Calculated properties

[DFT-PBE] rhombohedral GaSbAs₂ (No. 160): volume of the conventional unit cell (hexagonal axes) = 339.7 Å³, number of atoms in the cell = 12
[PET-MAD-S 1.6 (machine-learned potential)] tetragonal GaIn₄P₂As₃ (No. 119): volume of the conventional unit cell = 521.9 Å³, number of formula units Z = 2
[MACE-MPA-0 (machine-learned potential)] KAgLi2Ta2Nb2O12 (R3): volume of the conventional unit cell (hexagonal axes) = 750.1 Å³, number of atoms in the cell = 60
[r2SCAN+rVV10] Mg4Te3Se (P-4m2): volume of the conventional unit cell = 251.1 Å³, number of formula units Z = 1
[r2SCAN+U] Gd2NiMnO6 (P21/c): volume of the conventional unit cell (Z = 2) = 222.0 Å³, volume per atom = 11.10 Å³
[DFT-PBEsol] tetragonal Hf₅AgIn₄ (No. 123): volume of the conventional unit cell (Z = 1) = 203.3 Å³
[DFT-PBEsol] rhombohedral Na₂Zn₁₇ (No. 166): volume of the conventional unit cell (hexagonal axes) = 883.5 Å³, number of formula units Z = 3
[DFT-PBEsol] LaCu3 (P63/mmc): volume of the conventional unit cell = 144.7 Å³, number of formula units Z = 2
[DFT-r2SCAN] cubic magnesium oxide (MgO) (No. 216): volume of the conventional unit cell = 95.12 Å³, number of formula units Z = 4
[DFT-PBEsol] rhombohedral Al₃IrO (No. 167): volume of the conventional unit cell (hexagonal axes, 30 atoms) = 384.0 Å³
[DFT-r2SCAN] hexagonal DyCuAl (No. 189): volume of the conventional unit cell (9 atoms) = 169.1 Å³, volume per atom = 18.79 Å³
[GFN1-xTB (tight binding)] rhombohedral Ge₃Si₁₁ (No. 160): volume of the conventional unit cell (hexagonal axes) = 942.6 Å³, number of formula units Z = 3
[DFT-PBEsol] tetragonal LaGdBiO₂ (No. 123): volume of the conventional unit cell = 215.2 Å³, number of atoms in the cell = 10
[r2SCAN+U] monoclinic BaMo₂(PO₄)₃ (No. 9): volume of the conventional unit cell = 1021 Å³, number of formula units Z = 4, volume per atom = 14.18 Å³
[SevenNet-l3i5 (machine-learned potential)] Heusler Fe₂MnGa (remark: not the ground state): volume of the conventional unit cell = 186.9 Å³, number of formula units Z = 4
[DFT-r2SCAN] tetragonal CsKTl₂Se₄ (No. 79): volume of the conventional unit cell = 1554 Å³, number of formula units Z = 6, volume per atom = 32.38 Å³
[DFT-r2SCAN] CO2 (C2): volume of the conventional unit cell = 220.3 Å³, number of atoms in the cell = 24, volume per atom = 9.180 Å³
[optB88-vdW] rhombohedral Hg₆ZnSeTe₆ (No. 160): volume of the conventional unit cell (hexagonal axes, Z = 3) = 1459 Å³
[DFT-r2SCAN] rhombohedral ErNi₃Al₉ (No. 155): volume of the conventional unit cell (hexagonal axes) = 1230 Å³, number of formula units Z = 6
[DFT-PBEsol] Ag12Sn3Sb (Pmm2): volume of the conventional unit cell = 292.3 Å³, number of formula units Z = 1
[r2SCAN+rVV10] orthorhombic NaAuNpTe₃ (No. 63): volume of the conventional unit cell (Z = 4) = 709.9 Å³
[DFT-r2SCAN] trigonal ReMoWO₉ (No. 156): volume of the conventional unit cell (12 atoms) = 163.2 Å³, volume per atom = 13.60 Å³
[SevenNet-0+D3(BJ) (machine-learned potential)] tetragonal CuAgBr₂ (No. 115): volume of the conventional unit cell (4 atoms) = 102.4 Å³
[DFT-r2SCAN] rhombohedral LuCuO₂ (No. 166): volume of the conventional unit cell (hexagonal axes) = 173.6 Å³, number of atoms in the cell = 12